Simulation summary

Calculations on CaLaNi2Pb2 (space group P-3m1, #164) with r²SCAN yield a volume of the unit cell (6 atoms) of 138.6 Å³ and a volume per atom of 23.11 Å³.
With r²SCAN, we obtain for BaLa2Ag (space group P4mm, #99) a volume of the unit cell (4 atoms) of 147.5 Å³.
Calculations on M'-YTaO4 (space group P2/c) with GGA-PBE yield a volume of the unit cell (Z = 2) of 151.2 Å³ and a volume per atom of 12.60 Å³.
Calculations on TiMoN2 (space group P-3m1, #164) with RPBE yield a volume of the unit cell of 40.24 Å³ and a number of atoms in the cell of 4.